monoclinic Ho$_{2}$HgO$_{4}$ (space group #12)
functional: r²SCAN
unit cell volume (28 atoms): 407.7 Å³
volume per atom: 14.56 Å³

orthorhombic TiTa$_{2}$Mo$_{3}$ (space group #35)
functional: r2SCAN+SOC
unit cell volume (12 atoms): 198.6 Å³
volume per atom: 16.55 Å³

trigonal TaRh$_{6}$In$_{5}$ (space group #164)
functional: r²SCAN
unit cell volume (12 atoms): 196.8 Å³

B20 NiSi (space group #198)
functional: r²SCAN
unit cell volume (Z = 4): 88.88 Å³

orthorhombic Mn$_{3}$Nb$_{2}$Ru$_{3}$ (space group #65)
functional: r²SCAN
unit cell volume (16 atoms): 238.3 Å³

orthorhombic Mg$_{6}$PtAu$_{2}$ (space group #71)
functional: r²SCAN
unit cell volume: 382.5 Å³
number of formula units Z: 2

cubic CuAuNiGa (space group #216)
functional: PBE
unit cell volume (Z = 4): 221.5 Å³

trigonal CsZnBiF$_{6}$ (space group #149)
functional: r²SCAN
unit cell volume: 188.5 Å³
number of formula units Z: 1

rhombohedral ordered In$_{0.4}$Al$_{0.6}$Sb (space group #160)
functional: PBEsol
unit cell volume (hexagonal axes, 30 atoms): 937.4 Å³

Hf3PdCoCuAl3 (space group P-6)
functional: PET-OMat-S (machine-learned potential)
unit cell volume: 147.6 Å³
number of formula units Z: 1

tetragonal PtPd$_{2}$In$_{3}$ (space group #123)
functional: r2SCAN+SOC
unit cell volume (Z = 1): 105.1 Å³
volume per atom: 17.51 Å³

Cs2AgTlCl5F (space group I4mm)
functional: r²SCAN
unit cell volume: 560.5 Å³
number of atoms in the cell: 20

LiTlTe2 (space group I-42d)
functional: r2SCAN+rVV10
unit cell volume: 537.9 Å³
number of formula units Z: 4
volume per atom: 33.62 Å³

tetragonal TiHg (space group #129)
functional: optB88-vdW
unit cell volume: 74.65 Å³
number of formula units Z: 2
volume per atom: 18.66 Å³

cubic CuSi (space group #216)
functional: r²SCAN
unit cell volume: 147.0 Å³
number of formula units Z: 4

tetragonal Li$_{2}$HgSe$_{2}$ (space group #139)
functional: PBEsol
unit cell volume (Z = 2): 232.9 Å³

monoclinic ZrMoS$_{4}$ (space group #8)
functional: HSE06+D3(BJ)
unit cell volume: 221.2 Å³
number of atoms in the cell: 12

BaAg2Al (space group P63/mmc)
functional: r²SCAN
unit cell volume: 215.1 Å³
number of atoms in the cell: 8

triclinic AgBiV$_{4}$O$_{12}$ (space group #2)
functional: PBE
unit cell volume (18 atoms): 282.0 Å³

InYBa3Sb4 (space group No. 58)
functional: HSE06
unit cell volume: 1375 Å³
number of atoms in the cell: 36

HfZn3AlGa2 (space group P1)
functional: r²SCAN
unit cell volume: 248.2 Å³
number of atoms in the cell: 14

orthorhombic MgO$_{2}$ (space group #63)
functional: HSE06
unit cell volume: 122.9 Å³
number of atoms in the cell: 12

BaPbO3 (space group Pnma)
functional: r²SCAN
unit cell volume: 316.0 Å³
number of formula units Z: 4

Cs2LiMnH6 (space group P-3m1)
functional: MS-B86bl
unit cell volume (10 atoms): 176.2 Å³
volume per atom: 17.62 Å³

tetragonal perovskite PbTiO$_{3}$
functional: revPBE
unit cell volume: 73.58 Å³
number of formula units Z: 1

orthorhombic Ba$_{2}$PbO$_{4}$ (space group #55)
functional: r2SCAN-L
unit cell volume (Z = 2): 251.4 Å³

orthorhombic Ru$_{5}$Al$_{3}$ (space group #65)
functional: r²SCAN
unit cell volume: 217.0 Å³
number of atoms in the cell: 16

orthorhombic CoPt$_{2}$ (space group #62)
functional: r²SCAN
unit cell volume (Z = 4): 169.0 Å³
volume per atom: 14.08 Å³

Ga2PN (space group P-4m2)
functional: r²SCAN
unit cell volume (4 atoms): 61.78 Å³

Rb2CdGeI6 (space group R-3)
functional: r2SCAN+rVV10
unit cell volume (hexagonal axes, 30 atoms): 1195 Å³
volume per atom: 39.82 Å³

tetragonal SnSi$_{2}$ (space group #119)
functional: PBE
unit cell volume (12 atoms): 302.0 Å³
volume per atom: 25.17 Å³

PtAl3O6H2 (space group P-3m1)
functional: r²SCAN
unit cell volume (12 atoms): 102.4 Å³
volume per atom: 8.530 Å³